FeAsO4 in Imma; r2SCAN+U; constant-volume specific heat (Cv, 298 K): 0.554 J g⁻¹ K⁻¹
amorphous Ga20Si16Ge14S50; r²SCAN (remark: a learned potential made the glass); static k value: 11.9